First-principles data

Crystal  Symmetry  Case  Method  Remark  Formation energy for EF in the middle of the band gap [eV]
La2SiO4Se  Pbcm  O vacancy, 8e site at (0.23, 0.58, 0.03), most favorable growth conditions for the defect  r2SCAN with HSE06 band edges  -  1.06
Bi25GaO39  P1  Ga on the Bi site, Wyckoff 1a (0.25, 0.07, 0.58), at the chemical potential limit that most favors the defect  r2SCAN with HSE06 band edges  further charges may be stable  0.54
zinc-blende gallium arsenide  F-43m  F at an interstitial site, optimal growth conditions for forming the defect  r2SCAN with HSE06 band edges  further charges may be stable  1.33
ordered W0.5Mo0.5Se2  P-6m2  Ni atom occupying a W lattice site, optimal growth conditions for forming the defect  r2SCAN+rVV10 with HSE06 band edges  further charges may be stable  2.41
lead bromide iodide  Pnma  O atom occupying an I lattice site, optimal growth conditions for forming the defect  r2SCAN+rVV10 with HSE06 band edges  further charges may be stable  1.80
scheelite-type SrZnF4  -  Zn on the Sr site, optimal growth conditions for forming the defect  r2SCAN with HSE06 band edges  further charges may be stable  1.13
iridium(III) sulfide  Pbcn  Se atom occupying a S lattice site, 8d site (0.15, 0.11, 0.39), growth conditions most favorable to the defect  r2SCAN with HSE06 band edges  -  0.24
Ag3VSe3S  R3m  F atom occupying a Se lattice site, optimal growth conditions for forming the defect  r2SCAN+rVV10 with HSE06 band edges  -  1.58
Zn2GaPN4  I-4  Zn on the Ga site, Δμ from equilibrium with the host's decomposition products  r2SCAN with HSE06 band edges  further charges may be stable  0.92
KCdSb  P4/nmm  interstitial Sb, optimal growth conditions for forming the defect  r2SCAN+rVV10 with HSE06 band edges  -  2.17
wurtzite aluminum antimonide  -  Be atom occupying an Al lattice site, optimal growth conditions for forming the defect  r2SCAN+rVV10 with HSE06 band edges  -  -0.03
delafossite AgAlO2  R-3m  O vacancy, in equilibrium with the phases into which the crystal would decompose  r2SCAN with HSE06 band edges  further charges may be stable  3.80
MgZn2Te3  Cc  Mg on Zn's site, site 4a at 0.0 0.25 0.5, in the growth that favours it most  r2SCAN+rVV10 with HSE06 band edges  -  0.05
AgScS2  P-3m1  Sc vacancy, optimal growth conditions for forming the defect  r2SCAN with HSE06 band edges  -  0.38
silicon dicarbodiimide  Pn-3m  B atom occupying a Si lattice site, Δμ from equilibrium with the host's decomposition products  r2SCAN with HSE06 band edges  further charges may be stable; The perfect crystal gains by a distortion that a defect or a carrier set off in another calculation, so it is probably unstable at 0 K, and these numbers are for the undistorted form  1.16
ullmannite-type IrSbSe  -  N atom occupying a Se lattice site, optimal growth conditions for forming the defect  r2SCAN with HSE06 band edges  -  3.77